Calculated properties

Q: What does r2SCAN+U give for SrLaNbVO$_{6}$ (Pc)?
A: The G-modulus is 79 GPa and the modulus of elasticity is 203 GPa.

Q: What does DFT (r2SCAN) give for BaMn$_{2}$N$_{3}$ (Cmcm)?
A: The G-modulus is 19.5 GPa, the modulus of elasticity is 52.4 GPa, the negative ratio of transverse to axial strain is 0.35, the density ρ is 5.15 g cm⁻³, the B is 55.4 GPa and the A$_{U}$ is 6.6.

Task: estimate the DFT (r2SCAN) result for P2-type NaCoO$_{2}$.
Answer: G-modulus 96 GPa and modulus of elasticity 239 GPa

Task: estimate the DFT (r2SCAN) result for Sc$_{6}$PdAl$_{5}$ (Cmmm).
Answer: G-modulus 34.7 GPa, modulus of elasticity 91.8 GPa, negative ratio of transverse to axial strain 0.32, density ρ 3.70 g cm⁻³, B 85.9 GPa and A$_{U}$ 9.1

Q: What does r2SCAN+rVV10 give for BaCuCl$_{3}$ (P2$_{1}$/c)?
A: The G-modulus is 11 GPa and the modulus of elasticity is 30 GPa.

Task: estimate the DFT (r2SCAN) result for BiGeAsO$_{6}$ (P312).
Answer: G-modulus 83 GPa and modulus of elasticity 215 GPa

Q: What does DFT (r2SCAN) give for La4Pd12Ge (Im-3m)?
A: The G-modulus is 24.2 GPa, the modulus of elasticity is 68.1 GPa, the negative ratio of transverse to axial strain is 0.41, the density ρ is 9.93 g cm⁻³, the B is 123 GPa and the A$_{U}$ is 0.25.

Q: What does DFT (r2SCAN) give for Y$_{2}$RuB$_{6}$ (Pbam)?
A: The G-modulus is 189 GPa and the modulus of elasticity is 434 GPa.